DFT results

r²SCAN+rVV10 with HSE06 band edges gives H in an interstitial position (H_{i}) in tin sesquioxide in R-3 an emission width at 300 K (electron capture at charge 0) of 0.51 eV.
r²SCAN with HSE06 band edges predicts that a Mg antisite on the Sr site (Mg_{Sr}) in MgN5O2P3Sr in P21/c has an emission width at 300 K (hole capture at charge -1) of 0.66 eV.